Calculations on ThSeF2 (Pmmn) (cell parameters taken from ThSF2) with PBEsol yield a polycrystalline transverse sound velocity of 2.456 km s⁻¹ and a Debye temperature Θ_D from the average sound velocity of 327.0 K. With HSEsol, we obtain for TiCuAl2 (I-4m2) a polycrystalline transverse sound velocity of 3.556 km s⁻¹ and a Debye temperature Θ_D from the average sound velocity of 484.0 K. Calculations on Ag2AlBTe3Se (P1) with PET-OMAD-S (machine-learned potential) yield a polycrystalline transverse sound velocity of 1.806 km s⁻¹ and a Debye temperature Θ_D from the average sound velocity of 205.7 K. Calculations on ZnCd3Hg4Te8 (Cm) with PET-OMAD-S (machine-learned potential) yield a polycrystalline transverse sound velocity of 1.379 km s⁻¹ and a Debye temperature Θ_D from the average sound velocity of 143.2 K. With PBEsol, we obtain for Sn4PbGeS2Te4 (Cm) a polycrystalline transverse sound velocity of 1.762 km s⁻¹ and a Debye temperature Θ_D from the average sound velocity of 191.8 K. With PBEsol, we obtain for K2S5 (C2/m) a polycrystalline transverse sound velocity of 2.296 km s⁻¹ and a Debye temperature Θ_D from the average sound velocity of 263.1 K. Calculations on Sr2Mg2Au2Si3Ge (C2) with PET-OMat-S (machine-learned potential) yield a polycrystalline transverse sound velocity of 2.633 km s⁻¹ and a Debye temperature Θ_D from the average sound velocity of 314.2 K. Calculations on CuHg2GaTeS3 (Cm) with PBEsol yield a polycrystalline transverse sound velocity of 1.781 km s⁻¹ and a Debye temperature Θ_D from the average sound velocity of 207.9 K.